Calculated properties

compound	space group	theory	magnetic moment [μB/formula unit]
Li2AlCrS4	P2/m	PBE	0.00